DFT results

r²SCAN run on MoVC₂ (R3̄m, #166) finished: heat of formation = -0.3 eV/atom